Computed values

* Hf2ZnN (P63/mmc, No. 194): r²SCAN magnitude of e²qQ/h at the Zn site 33.8 MHz, highest Zn NQR frequency 10.1 MHz, N-site Vzz -0.34 ×10²¹ V/m², EFG asymmetry (N) 0.00, magnitude of e²qQ/h at the N site 0.167 MHz, highest N NQR frequency 0.125 MHz
* PdAu2Zn2 (R-3m), -1.5% biaxial strain in the (0001) plane: r²SCAN (remark: without LO-TO splitting) ω_max(Γ) 194 cm^-1